First-principles data

Formula & Symmetry & Theory & Remark & Result \\
\hline
tetragonal Fe$_5$Mn$_3$ & I4/mmm & PBEsol & - & unit cell volume (Z = 2) 170.9 Å³ \\
ScGaSe2Te & R3m & r²SCAN+rVV10 & - & unit cell volume (hexagonal axes) 375.9 Å³; number of formula units Z 3 \\
trigonal Ba$_2$O$_3$Sr & P-3m1 & PET-MAD-S 1.6+D3(BJ) (machine-learned potential) & - & unit cell volume 117.6 Å³; number of formula units Z 1 \\
Y2AgCuO4 & Pmm2 & r2SCAN & - & unit cell volume 1054 Å³; number of atoms in the cell 80 \\
gray selenium & - & LDA & doubtful: it relaxed to a cell whose proportions differ from the given one's by over 8% & unit cell volume 69.10 Å³; number of atoms in the cell 3 \\
triclinic AgAu$_7$Sb$_8$Sn$_8$ & P1 & PBEsol & - & unit cell volume (24 atoms) 594.0 Å³; volume per atom 24.75 Å³ \\
trigonal P$_4$VZr$_3$ & P3m1 & HISS & - & unit cell volume (8 atoms) 136.1 Å³ \\
trigonal GeO$_8$Si$_3$ & P3m1 & SevenNet-0 (machine-learned potential) & - & unit cell volume 218.2 Å³; number of formula units Z 1; volume per atom 18.19 Å³ \\
hexagonal germanium monoselenide & P6$_3$mc & r²SCAN+rVV10 & - & unit cell volume 111.9 Å³; number of formula units Z 2 \\
monoclinic Se$_8$V$_5$ & C2/m & r²SCAN+rVV10 & - & unit cell volume 517.1 Å³; number of atoms in the cell 26; volume per atom 19.89 Å³ \\
Co2PdNi3As3 & Amm2 & HSE06 & - & unit cell volume 220.0 Å³; number of formula units Z 2; volume per atom 12.22 Å³ \\
cubic O$_7$Sm$_2$V$_2$ & Fd-3m & r²SCAN+U & - & unit cell volume (Z = 8) 1044 Å³ \\
tetragonal CeO$_4$Sn & P4/mmm & HSE06 & - & unit cell volume (6 atoms) 72.15 Å³ \\
MgAuInSe2 & P-3 & r²SCAN+rVV10 & - & unit cell volume (Z = 16) 1842 Å³ \\
tetragonal Cl$_4$Cs$_3$I$_3$Sn$_2$ & I4/mmm & HSE06 & - & unit cell volume 1012 Å³; number of formula units Z 2 \\
Ga3AlN2P2 & P3m1 & PET-OMat-S (machine-learned potential) & - & unit cell volume 126.2 Å³; number of atoms in the cell 8; volume per atom 15.77 Å³ \\